Calculated properties

triclinic MnCr2Se4 (space group P-1, no. 2) by PBEsol -> net magnetic moment 0.00 μB/formula unit
LiRh3 (space group Imm2) by r2SCAN -> net magnetic moment 0.00 μB/formula unit
triclinic Y3CuO6 (space group P-1, no. 2) by r2SCAN+U -> net magnetic moment 0.00 μB/formula unit
LiGa2PN4 (space group I-4) by HSE06 -> net magnetic moment 0.00 μB/formula unit